First-principles data

Within r2SCAN, L21 ScCo<sub>2</sub>Sn is found to have a volume of the conventional unit cell (16 atoms) of 240.5 Å³.
In2Al2AsSb3 (Pm) was studied in PBEsol, where its unit cell volume equals 241.0 Å³, its number of atoms in the cell equals 8 and its volume per atom equals 30.13 Å³.
Sn<sub>3</sub>V<sub>3</sub>C<sub>4</sub>Ge<sub>2</sub> (Pmm2) was studied in BEEF-vdW, where its volume of the conventional unit cell (12 atoms) equals 212.1 Å³.
Zr<sub>2</sub>MnAl<sub>3</sub> (R-3m) was studied in r2SCAN, where its conventional cell volume (hexagonal axes) equals 315.2 Å³ and its number of atoms in the cell equals 18.
BaLa2In2S7 (Pbam) was studied in LDA, where its unit-cell volume equals 553.4 Å³, its number of atoms in the cell equals 24 and its volume per atom equals 23.06 Å³.
Ba<sub>2</sub>Ge<sub>2</sub>Te<sub>5</sub> (Pna2<sub>1</sub>) was studied in r²SCAN+rVV10, where its unit cell volume equals 1236 Å³, its number of atoms in the cell equals 36 and its volume per atom equals 34.33 Å³.
IrCoCuAl (F-43m) was studied in SOGGA11, where its unit cell volume equals 207.9 Å³, its number of atoms in the cell equals 16 and its volume per atom equals 12.99 Å³.
B3 BeSe was studied in AFQMC, where its cell volume (8 atoms) equals 135.3 Å³.
Within r²SCAN+rVV10, Cs2TlBaBr5 (Cmc21) is found to have a cell volume (Z = 4) of 1498 Å³.
Within r2SCAN, CsNaNb2O6 (Pm) is found to have a volume of the unit cell of 154.2 Å³ and a number of formula units Z of 1.
NiPdAu<sub>7</sub> (P-31m) was studied in r2SCAN, where its volume of the unit cell equals 297.6 Å³ and its number of formula units Z equals 2.
TlPS<sub>3</sub> (Immm) was studied in SevenNet-0 (machine-learned potential) (remark: doubtful: it relaxed to a cell whose proportions differ from the given one's by over 8%), where its cell volume (Z = 4) equals 569.7 Å³.